Calculated properties

| Formula | Space group | Case | Theory | Remark | Result |
|---|---|---|---|---|---|
| MgCd2HgSe4 | P3m1 | - | PBEsol | - | minimum optical phonon frequency ω_min at the Γ point (imaginary modes negative) 22.64 cm⁻¹; κ_l,avg (300 K) 2.351 W/m·K; κ_L (⊥ c, 300 K) 2.756 W/m·K; κ_L along the c axis at 300 K 1.540 W/m·K; orientation-averaged phonon thermal conductivity at 300 K for isotopically pure material 2.396 W/m·K |
| Fe3Rh4Ge | P4/mmm, tetragonal | - | r²SCAN + SOC | - | anisotropy constant K -1.21 MJ/m³; E_MCA -0.27 meV per magnetic atom; spin contribution to the magnetization 0.42 T |
| WMoS4 | P-6m2, hexagonal | antisite sulfur on the tungsten sublattice (S_{W}) | HSE06 | - | ε(0/-) − E_v 1.00 eV; E_c − ε(0/-) 0.37 eV |
| ZrMo3C2N2 | C2/m | neutral C-on-N antisite, 32-atom cell, from the pure elements | PET-OMat-S (machine-learned potential) | - | defect formation energy 1.5 eV |
| KNbV2O8 | Pnma, orthorhombic | - | r2SCAN | - | average volume per atom 15 Å³ per atom |
| Ba2SnO4(001) grown on K3P(0001) | - | - | r²SCAN+rVV10 with HSE06 band edges | - | band offset VBM(Ba2SnO4) − VBM(K3P) -2.52 eV; band offset CBM(Ba2SnO4) − CBM(K3P) 1.03 eV |
| Ba7VW8O32 | P1, triclinic | - | r2SCAN | the magnetic order is undecided | maximum local moment m_max 2.20 Bohr magnetons; volume magnetization μ_0M 0.04 T; energy change from FM to the most stable non-FM ordering 0.0 meV per magnetic atom |
| CrCo8 | I4/mmm, tetragonal | - | PET-OMat-S (machine-learned potential) | - | formation energy 0.1 eV per atom |
| K2Li4AsP | Pmm2, orthorhombic | - | r2SCAN | - | energy separation between the two highest valence bands 0.44 eV |
| K2Ag2ThS4 | C2/m, monoclinic | - | r²SCAN + SOC | - | spin-splitting energy ΔE (VB) 0.00 meV; linear-in-k valence-band spin-splitting parameter 0.00 eV Å; SOC-induced conduction-band spin splitting 0.00 meV; SOC-induced spin-splitting parameter α (conduction band) 0.00 eV Å |
| RbNaCd3O4 | Cm, monoclinic | - | r2SCAN | - | electron mass parallel to the b-axis 0.23 m_e; electron effective mass along an axis tilted 20 degrees from [101] 0.24 m_e; electron effective mass along a direction 20° from [001] 0.33 m_e |
| MoSe2(0001) covered by BaGeF6(11-20) | - | - | r²SCAN+rVV10 | - | work of separation per unit area 0.257 J m-2; closest atomic contact across the interface 3.05 Å; interface dipole potential -0.0379 eV |